Compound	Space group	Case	Functional	Remark	Surface ionization energy [eV]
monoclinic WMo2SSe5	Cm, monoclinic	freestanding sheet, 1 layer thick	r2SCAN+D3(BJ)	doubtful	5.65